Simulation summary

* Sc-Rh-In compound Sc4Rh5In (P4/mmm, No. 123): PBEsol volume of the conventional unit cell (Z = 1) 161.5 Å³, volume per atom 16.15 Å³
* half-Heusler titanium cobalt antimonide: BEEF-vdW volume of the conventional unit cell 206.2 Å³, number of formula units Z 4, volume per atom 17.18 Å³
* Sr-Au-Al compound Sr2AuAl (R3m, No. 160): PBEsol volume of the conventional unit cell (hexagonal axes) 414.1 Å³, number of atoms in the cell 12
* Zn2SeTe (P3m1, No. 156): LDA volume of the conventional unit cell (4 atoms) 97.50 Å³, volume per atom 24.37 Å³
* carbon dioxide (R-3c, No. 167): optPBE-vdW volume of the conventional unit cell (hexagonal axes, 72 atoms) 1052 Å³
* Zr2Br5Cl (Amm2, No. 38): vdW-DF3-opt2 volume of the conventional unit cell (16 atoms) 469.9 Å³
* strontium plutonium chloride SrPuCl6 (R-3, No. 148): r2SCAN+U volume of the conventional unit cell (hexagonal axes, Z = 3) 749.3 Å³
* PZT 50/50 (Pmm2, No. 25): MACE-MPA-0 (machine-learned potential) volume of the conventional unit cell (10 atoms) 147.3 Å³
* Mg2Zr2Zn (I4/mmm): PBEsol volume of the conventional unit cell 200.7 Å³, number of formula units Z 2
* Sb2AlNAs2 (P3m1, No. 156): SG4 volume of the conventional unit cell (Z = 1) 133.1 Å³
* fluorite-type SnO2 (Fm-3m): PBE+SOC volume of the conventional unit cell (12 atoms) 135.2 Å³, volume per atom 11.27 Å³
* distorted trirutile CrTa2O6: r2SCAN+U volume of the conventional unit cell (Z = 2) 209.2 Å³
* Cs2Tl2Br3Cl3 (Fmm2, No. 42): PBEsol volume of the conventional unit cell 1438 Å³, number of formula units Z 4, volume per atom 35.96 Å³
* yttrium titanium oxide YTi2O5 (Pmn21, No. 31): r2SCAN+U volume of the conventional unit cell (Z = 2) 204.5 Å³
* GaAl2InO6 (Pm): PBEsol volume of the conventional unit cell (10 atoms) 102.3 Å³
* In4P2AsSb (R3m, No. 160): GFN1-xTB (tight binding) volume of the conventional unit cell (hexagonal axes, 24 atoms) 687.2 Å³